DFT results

At the r2SCAN level, Cr2Os3Ir3 (Pm, No. 6) shows a bulk resistivity times mean free path along the axis where the product is largest of 16.1 ×10⁻¹⁶ Ω m². According to r2SCAN+rVV10, a-Si0.54Mg0.26Ti0.2O1.74 (remark: a learned potential made the glass) has a high-frequency dielectric constant ε_∞ of 2.88 and an ε(0) of 8.07.